Simulation summary

Ni(111) in contact with LaB6(111) (calcium hexaboride type) was studied in r²SCAN+rVV10 (remark: this method failed its lab check), where its reversible work per unit area to separate the interface into two free surfaces equals 2.89 J/m², its work of adhesion (lesser of the work of separation and twice the metal surface energy) equals 2.89 J/m² and its contact angle (CA) equals 80 degrees.

a cubic In2O3(110)/cubic BN(110) stack was studied in r²SCAN+rVV10, where its work per unit area to separate the interface into two free surfaces equals 2.13 J/m², its smallest cross-interface atomic separation equals 1.48 Å and its interface dipole equals -2.15 eV.

an α-V3S(100)/cubic InAs(110) stack was studied in r²SCAN+rVV10 (remark: this method failed a lab check: work of separation), where its work per unit area to separate the interface into two free surfaces equals 1.85 J/m².

Within r²SCAN+rVV10, an α-Al(111)/hexagonal Dy(0001) stack is found to have a work per unit area to separate the interface into two free surfaces of 2.66 J/m², a smallest cross-interface atomic separation of 2.91 Å and a junction contact potential of 0.70 eV.